Simulation summary

Crystal  Symmetry  Functional  Result
scandium tantalate  #7  SevenNet-l3i5 (machine-learned potential)  unit cell volume (Z = 2) 135.0 Å³
Na<sub>2</sub>AmCl<sub>6</sub>  #136  r2SCAN+rVV10  conventional cell volume 491.2 Å³; number of atoms in the cell 18
K<sub>2</sub>PdCl<sub>3</sub>Br  #38  r2SCAN+SOC  unit cell volume (Z = 2) 424.0 Å³
Sc2SSeH2  P-3m1  DFT (r2SCAN)  volume of the conventional unit cell 79.83 Å³; number of atoms in the cell 6; volume per atom 13.30 Å³